First-principles data

Crystal; Space group; Functional; Result
ordered W0.25Mo0.75N; P-6m2; DFT (PBE); "unit cell volume 81.35 Å³; number of atoms in the cell 8"
SrZrF6; Cmme; DFT (r2SCAN); "unit cell volume 440.6 Å³; number of formula units Z 4"